[DFT (r2SCAN)] IrB (P6̄m2): net moment = 0.00 μB/formula unit
[r2SCAN+rVV10] PbRb₂Br₄ (Pbam): total magnetic moment = 0.00 μB per formula unit
[DFT (r2SCAN)] Mo₇TaHf₄ (R3̄m): total magnetic moment = 0.00 μB/formula unit
[hybrid DFT (HSE06)] MnI₂O₆ (P2₁): magnetic moment = 0.00 μB per formula unit
[DFT-PBEsol] Ni₂CoFe₂ (I4mm) (remark: another spin order may be lower): magnetic moment per formula unit = 8.23 μB
[DFT (r2SCAN)] RuCa₆O₈ (Fm3̄m): magnetic moment per formula unit = 0.00 μB
[DFT-PBEsol] Mn2WCo3Pt3Ni3 (P-1) (remark: another spin order may be lower): net magnetic moment = 10.61 μB per formula unit
[DFT (LDA)] MnPt2Sb (I4/mmm) (remark: another spin order may be lower): magnetic moment = 3.76 μB per formula unit
[r2SCAN+U+rVV10] RhMoO₆H₆ (R3): magnetic moment = 0.00 μB/formula unit
[r2SCAN+U+rVV10] TiTl₂KBr₆ (P1̄): magnetic moment = 1.0 μB/formula unit
[DFT (r2SCAN)] MoRuScO₆ (P4₂nm): total spin moment per formula unit = 1.00 μB
[rev-vdW-DF2] TiSBr (F4̄3m) (remark: the magnetic order is undecided): magnetic moment = 0.00 μB per formula unit